First-principles data

Within DFT-PBEsol, InGa2AlP4 (space group P3m1) is found to have a volume of the unit cell of 171.6 Å³ and a number of formula units Z of 1.
Within DFT (r2SCAN), Y2Ru3Ga (space group R-3m) is found to have a volume of the unit cell (hexagonal axes, Z = 3) of 322.6 Å³ and a volume per atom of 17.92 Å³.
Within DFT-PBEsol, Ga5P3As2 (space group Cm) is found to have a volume of the unit cell of 421.5 Å³ and a number of formula units Z of 2.
Within DFT (r2SCAN), RhSn (space group P6_3/mmc) is found to have a volume of the unit cell (Z = 2) of 76.19 Å³.
NbSi3CGe3 (space group Pmm2) was studied in DFT (r2SCAN), where its volume of the unit cell equals 151.6 Å³ and its number of formula units Z equals 1.
Within DFT (r2SCAN), Ba3Ti2SnO9 (space group Cmm2) is found to have a volume of the unit cell of 401.3 Å³ and a number of atoms in the cell of 30.
Within hybrid DFT (HSE06), Ca2TeF2 (space group Fmmm) is found to have a volume of the unit cell (20 atoms) of 394.9 Å³.
Zr4TiCu (space group P4/mmm) was studied in DFT (r2SCAN), where its volume of the unit cell equals 122.9 Å³ and its number of formula units Z equals 1.
Within DFT-PBEsol, Ta3W2Mo (space group Cmm2) is found to have a volume of the unit cell (Z = 2) of 197.8 Å³.
HgZn4S3Te2 (space group Imm2) was studied in DFT (r2SCAN), where its volume of the unit cell equals 482.8 Å³, its number of formula units Z equals 2 and its volume per atom equals 24.14 Å³.
CsY30N30 (space group Fmmm) was studied in r2SCAN+rVV10, where its volume of the unit cell equals 4075 Å³ and its number of atoms in the cell equals 244.
Within r2SCAN+rVV10, Ca3Sb2 (space group Pnma) is found to have a volume of the unit cell (Z = 4) of 636.6 Å³.
ordered HgTe0.75Se0.25 (space group P-4m2) was studied in r2SCAN+rVV10, where its volume of the unit cell (8 atoms) equals 266.1 Å³.
Within DFT-PBE, ZnSiN2 (space group R3m) is found to have a volume of the unit cell (hexagonal axes, 12 atoms) of 129.4 Å³.
Sc3Ta2Pb2B8 (space group Pmmm) was studied in DFT (r2SCAN), where its volume of the unit cell (Z = 1) equals 195.0 Å³.
Within PET-OMat-S (machine-learned potential), Cr2Fe (space group Fmmm) is found to have a volume of the unit cell of 137.3 Å³ and a number of formula units Z of 4.
ZrTi3C2S2 (space group P3m1) was studied in DFT-PBEsol, where its volume of the unit cell equals 102.6 Å³, its number of formula units Z equals 1 and its volume per atom equals 12.83 Å³.
VIn3O4Cl4 (space group Fmm2) was studied in BEEF-vdW, where its volume of the unit cell equals 974.0 Å³, its number of formula units Z equals 4 and its volume per atom equals 20.29 Å³.
Within r2SCAN+rVV10, Ti2O3(OH)2·2H2O (space group C2/m) is found to have a volume of the unit cell (Z = 2) of 267.0 Å³.
Within DFT-PBEsol, KZrNO5 (space group C2/c) is found to have a volume of the unit cell of 393.9 Å³, a number of formula units Z of 4 and a volume per atom of 12.31 Å³.
Within DFT (r2SCAN), BaSnF6 (space group R-3m) is found to have a volume of the unit cell (hexagonal axes) of 363.1 Å³, a number of atoms in the cell of 24 and a volume per atom of 15.13 Å³.
Within r2SCAN+rVV10, POBrCl2 (space group Pnma) is found to have a volume of the unit cell (20 atoms) of 490.8 Å³.
PtRuNi2Si4 (space group Pm) was studied in PET-OMat-S (machine-learned potential), where its volume of the unit cell (Z = 1) equals 106.2 Å³.
Within DFT (LDA), WSSe (space group P-3m1) is found to have a volume of the unit cell (Z = 2) of 109.7 Å³ and a volume per atom of 18.28 Å³.
Within DFT (r2SCAN), CaCu2Al (space group P6_3/mmc) is found to have a volume of the unit cell (Z = 2) of 153.7 Å³.
CrB3 (space group R-3m) was studied in hybrid DFT (HSE06), where its volume of the unit cell (hexagonal axes, 24 atoms) equals 185.0 Å³ and its volume per atom equals 7.709 Å³.
CsAlSeTe (space group Fmmm) was studied in PET-MAD-S 1.6 (machine-learned potential), where its volume of the unit cell equals 1106 Å³ and its number of atoms in the cell equals 32.
AgTaCl7 (space group C2/m) was studied in r2SCAN+rVV10, where its volume of the unit cell (Z = 4) equals 937.4 Å³.
rhombohedral LaFeO3 was studied in SevenNet-0 (machine-learned potential), where its volume of the unit cell (hexagonal axes, Z = 6) equals 375.3 Å³ and its volume per atom equals 12.51 Å³.
Li6PAs (space group P4/mmm) was studied in PET-OMAD-S (machine-learned potential), where its volume of the unit cell equals 114.6 Å³ and its number of formula units Z equals 1.
Within hybrid DFT (HSE06), Au2SiSe2S (space group Cmc21) (remark: doubtful: it relaxed to a cell whose proportions differ from the given one's by over 8%) is found to have a volume of the unit cell (Z = 4) of 697.9 Å³ and a volume per atom of 29.08 Å³.
TaSiTe (space group P4/nmm) was studied in DFT (r2SCAN), where its volume of the unit cell equals 129.9 Å³, its number of atoms in the cell equals 6 and its volume per atom equals 21.65 Å³.